First-principles data

Q: What does HSEsol give for Co3NiRu4 [Im-3m]?
A: The mean density of states in a window of roughly ±0.2 eV centred on E_F is 0.378 states/eV per atom, the spin polarization P close to the Fermi level is -61.67 % and the highest spin moment of any atom is 2.381 μ_B.

Task: estimate the GGA-PBEsol result for the (11-20) surface of Mg2YCu2Ge2 [R-3m] (10.5 Å film).
Answer: mean density of states in a window of roughly ±0.2 eV centred on E_F 0.325 states/eV per atom

Task: estimate the GGA-PBEsol result for rhombohedral BSb [R-3m].
Answer: mean density of states in a window of roughly ±0.2 eV centred on E_F 0.072 states/eV per atom

Q: What does GGA-PBEsol give for tetragonal Ga2AlP2As [I4/mmm]?
A: The mean density of states in a window of roughly ±0.2 eV centred on E_F is 0.489 states/eV per atom.